Calculated properties

At the r²SCAN0 level, chalcopyrite AgFeSe2 in I-42d shows a site-resolved spin magnetic moment of Fe of 3.86 μ_B.
Measurements on HoFeO3 (Pnma) find an ordered moment of 4.6 μB (for Fe, 43 K). According to PBE+U, holmium orthoferrite (HoFeO3) (remark: 4f moments left out) has a site-resolved spin magnetic moment of Fe of 3.83 μ_B.